r2SCAN meta-GGA predicts that Ag2Zn3Al2 in C2/m has an elastic stiffness constant C44 of 8.1 GPa, an elastic stiffness constant C55 of 39.4 GPa, an elastic stiffness constant C66 of 38.3 GPa, an elastic stiffness constant C15 of -16.6 GPa, an elastic stiffness constant C25 of 5.2 GPa and an elastic stiffness constant C35 of -14.7 GPa. r2SCAN meta-GGA gives AsO5Ta in Pnma an elastic stiffness constant C44 of 71.7 GPa, an elastic stiffness constant C55 of 29.3 GPa and an elastic stiffness constant C66 of 23.4 GPa. r²SCAN+rVV10 gives C11H12O5S in P-1 an elastic stiffness constant C45 of -0.4 GPa, an elastic stiffness constant C46 of 1.8 GPa and an elastic stiffness constant C56 of -0.5 GPa. r2SCAN meta-GGA gives BaFeGe2 in C2/m an elastic stiffness constant C44 of 25.8 GPa, an elastic stiffness constant C55 of 40.2 GPa, an elastic stiffness constant C66 of 30.8 GPa, an elastic stiffness constant C15 of -2.6 GPa, an elastic stiffness constant C25 of -2.5 GPa and an elastic stiffness constant C35 of 8.7 GPa. r2SCAN meta-GGA predicts that Al2F2O8P2Sr in P212121 has an elastic stiffness constant C44 of 41.1 GPa, an elastic stiffness constant C55 of 81.1 GPa and an elastic stiffness constant C66 of 90.6 GPa. r²SCAN+U and HSE06 gives Na5MnO4 in Pmn21 an elastic stiffness constant C11 of 111 GPa, an elastic stiffness constant C12 of 42.2 GPa, an elastic stiffness constant C13 of 32.7 GPa, an elastic stiffness constant C22 of 108 GPa, an elastic stiffness constant C23 of 40.8 GPa and an elastic stiffness constant C33 of 88.4 GPa. r²SCAN+rVV10 gives BiIn2SbTe4 in P2/m an elastic stiffness constant C46 of 21.7 GPa. r2SCAN meta-GGA gives BiO4Te in C2 an elastic stiffness constant C46 of 3.9 GPa. r2SCAN meta-GGA gives CaNiP2Rh in I-4m2 an elastic stiffness constant C11 of 223 GPa, an elastic stiffness constant C12 of 70.0 GPa, an elastic stiffness constant C13 of 102 GPa, an elastic stiffness constant C33 of 216 GPa, an elastic stiffness constant C44 of 82.5 GPa and an elastic stiffness constant C66 of 42.4 GPa. r2SCAN meta-GGA predicts that Au2CaLa3 in Pmc21 has an elastic stiffness constant C44 of 11.0 GPa, an elastic stiffness constant C55 of 20.3 GPa and an elastic stiffness constant C66 of 16.9 GPa. r2SCAN meta-GGA predicts that GaLa12Si5 in Immm has an elastic stiffness constant C11 of 68.3 GPa, an elastic stiffness constant C12 of 26.5 GPa, an elastic stiffness constant C13 of 31.7 GPa, an elastic stiffness constant C22 of 83.0 GPa, an elastic stiffness constant C23 of 28.0 GPa and an elastic stiffness constant C33 of 63.8 GPa. r2SCAN meta-GGA gives LaPt4Zn6 in P-6m2 an elastic stiffness constant C11 of 173 GPa, an elastic stiffness constant C12 of 117 GPa, an elastic stiffness constant C13 of 110 GPa, an elastic stiffness constant C33 of 186 GPa and an elastic stiffness constant C44 of 33.7 GPa. r²SCAN+rVV10 predicts that Ge2La6STe3 in C2/m has an elastic stiffness constant C46 of -10.4 GPa. r2SCAN meta-GGA gives Ti2CuSi2 in C2/m an elastic stiffness constant C44 of 113 GPa, an elastic stiffness constant C55 of 95.5 GPa, an elastic stiffness constant C66 of 105 GPa, an elastic stiffness constant C15 of 14.4 GPa, an elastic stiffness constant C25 of -4.7 GPa and an elastic stiffness constant C35 of 3.2 GPa. r2SCAN meta-GGA predicts that Mn3Pd12Sb in P4/mmm has an elastic stiffness constant C11 of 211 GPa, an elastic stiffness constant C12 of 138 GPa, an elastic stiffness constant C13 of 141 GPa, an elastic stiffness constant C33 of 204 GPa, an elastic stiffness constant C44 of 80.5 GPa and an elastic stiffness constant C66 of 74.7 GPa. r2SCAN meta-GGA gives GaIn4Zr5 in P4/mmm an elastic stiffness constant C11 of 173 GPa, an elastic stiffness constant C12 of 63.5 GPa, an elastic stiffness constant C13 of 72.6 GPa, an elastic stiffness constant C33 of 158 GPa, an elastic stiffness constant C44 of 82.9 GPa and an elastic stiffness constant C66 of 32.6 GPa. r2SCAN meta-GGA predicts that Sc5TiNi6 in Immm has an elastic stiffness constant C11 of 188 GPa, an elastic stiffness constant C12 of 88.3 GPa, an elastic stiffness constant C13 of 93.9 GPa, an elastic stiffness constant C22 of 185 GPa, an elastic stiffness constant C23 of 93.5 GPa and an elastic stiffness constant C33 of 160 GPa. r2SCAN meta-GGA predicts that Ba3In2Sn9 in Immm (remark: elastically unstable) has an elastic stiffness constant C44 of 11.4 GPa, an elastic stiffness constant C55 of 9.5 GPa and an elastic stiffness constant C66 of -2.0 GPa. r²SCAN+rVV10 gives CClF3 in Cmc21 an elastic stiffness constant C11 of 15.9 GPa, an elastic stiffness constant C12 of 1.7 GPa, an elastic stiffness constant C13 of 6.3 GPa, an elastic stiffness constant C22 of 23.0 GPa, an elastic stiffness constant C23 of 5.2 GPa and an elastic stiffness constant C33 of 16.4 GPa. r²SCAN+rVV10 gives S4SiSn2 in P21/c an elastic stiffness constant C46 of 1.8 GPa. r2SCAN meta-GGA gives Au3InMg2Y3 in Amm2 an elastic stiffness constant C11 of 99.4 GPa, an elastic stiffness constant C12 of 72.9 GPa, an elastic stiffness constant C13 of 70.3 GPa, an elastic stiffness constant C22 of 115 GPa, an elastic stiffness constant C23 of 58.9 GPa and an elastic stiffness constant C33 of 120 GPa. r2SCAN meta-GGA gives Mn2Te4Ti in C2/m an elastic stiffness constant C46 of 0.4 GPa. r2SCAN meta-GGA predicts that RhTa2Zr in P4mm has an elastic stiffness constant C11 of 251 GPa, an elastic stiffness constant C12 of 191 GPa, an elastic stiffness constant C13 of 143 GPa, an elastic stiffness constant C33 of 238 GPa, an elastic stiffness constant C44 of 80.7 GPa and an elastic stiffness constant C66 of 79.2 GPa. r²SCAN+rVV10 gives C6H4Cl2 in P21/c an elastic stiffness constant C44 of 5.1 GPa, an elastic stiffness constant C55 of 4.1 GPa, an elastic stiffness constant C66 of 5.8 GPa, an elastic stiffness constant C15 of -0.3 GPa, an elastic stiffness constant C25 of -0.1 GPa and an elastic stiffness constant C35 of 0.5 GPa. r2SCAN meta-GGA gives F8Na3Pa in I4/mmm an elastic stiffness constant C11 of 101 GPa, an elastic stiffness constant C12 of 22.9 GPa, an elastic stiffness constant C13 of 22.1 GPa, an elastic stiffness constant C33 of 104 GPa, an elastic stiffness constant C44 of 17.7 GPa and an elastic stiffness constant C66 of 17.1 GPa. r2SCAN meta-GGA predicts that CrMnSi2 in P21 has an elastic stiffness constant C46 of 3.1 GPa. r²SCAN+rVV10 gives AgCrP2Se6 in C2 an elastic stiffness constant C46 of -0.6 GPa. r2SCAN meta-GGA gives CaO6Sc2Zr in R3 an elastic stiffness constant C15 of 7.7 GPa. r²SCAN+rVV10 predicts that C4H14MnN8O6 in P-1 has an elastic stiffness constant C24 of 1.0 GPa, an elastic stiffness constant C25 of -1.7 GPa, an elastic stiffness constant C26 of -6.3 GPa, an elastic stiffness constant C34 of 0.0 GPa, an elastic stiffness constant C35 of 8.5 GPa and an elastic stiffness constant C36 of -3.8 GPa. r2SCAN meta-GGA predicts that BaIn4Rh2Sr in Amm2 has an elastic stiffness constant C11 of 94.2 GPa, an elastic stiffness constant C12 of 69.4 GPa, an elastic stiffness constant C13 of 30.2 GPa, an elastic stiffness constant C22 of 94.9 GPa, an elastic stiffness constant C23 of 31.9 GPa and an elastic stiffness constant C33 of 52.9 GPa. r²SCAN+U predicts that BiCrO6Sr2 in C2/m has an elastic stiffness constant C44 of 32.7 GPa, an elastic stiffness constant C55 of 85.7 GPa, an elastic stiffness constant C66 of 34.8 GPa, an elastic stiffness constant C15 of -1.0 GPa, an elastic stiffness constant C25 of -9.4 GPa and an elastic stiffness constant C35 of -11.6 GPa. r2SCAN meta-GGA gives Au3GeY4 in Pmm2 an elastic stiffness constant C44 of 47.9 GPa, an elastic stiffness constant C55 of 13.9 GPa and an elastic stiffness constant C66 of 52.8 GPa.